Computed values

formula  symmetry  system  method  remark  orientation-averaged phonon thermal conductivity at T = 300 K from r²SCAN+U Boltzmann transport calculations [W/m·K]  minimum over directions of the lattice thermal conductivity κl at 300 K from Boltzmann transport using r2SCAN with a Hubbard U correction [W/m·K]  ratio of κph along the most conductive direction to that along the least conductive (300 K, Boltzmann equation, r²SCAN+U)
BaO6W2  C2/m  temperature: 300  Boltzmann equation in r2SCAN+U  without scattering by spins  3.54  2.17  2.01